DFT-PBE run on Sr2AlTaO6 (P4/mmm) finished: cell volume V (Z = 1) = 123.9 Å³, volume per atom = 12.39 Å³
DFT-r2SCAN run on HfTi2Fe2OsAl6 (Cm) finished: cell volume V = 338.5 Å³, number of formula units Z = 2, volume per atom = 14.10 Å³
r2SCAN+rVV10 run on Y2ZrN2S2 (P2_1/m) finished: cell volume V (Z = 2) = 256.1 Å³
DFT-PBE run on Ti5CoSb3 (P6_3/mcm) finished: cell volume V (Z = 2) = 316.4 Å³
DFT-r2SCAN run on Hf2CSb (P6_3/mmc) finished: cell volume V = 138.6 Å³, number of formula units Z = 2, volume per atom = 17.33 Å³
DFT-PBE run on rock-salt InN (Fm-3m) finished: cell volume V = 103.8 Å³, number of formula units Z = 4
rev-vdW-DF2 run on Hg3STe2 (Imm2) finished: cell volume V = 399.2 Å³, number of atoms in the cell = 12
DFT (LDA) run on zinc-blende AlP (F-43m) finished: cell volume V = 160.3 Å³, number of formula units Z = 4, volume per atom = 20.04 Å³
DFT-r2SCAN run on InAl2As3 (Cc) finished: cell volume V (Z = 4) = 589.0 Å³
PET-MAD-S 1.6+D3(BJ) (machine-learned potential) run on MgSnF6 (R-3) (remark: doubtful: it relaxed to a cell whose proportions differ from the given one's by over 8%) finished: cell volume V (hexagonal axes, Z = 3) = 308.1 Å³
DFT-r2SCAN run on SrAgAu (P-6m2) finished: cell volume V (Z = 1) = 77.64 Å³
DFT-r2SCAN run on Ti2V10W3Ag5 (P4/nmm) finished: cell volume V (40 atoms) = 604.0 Å³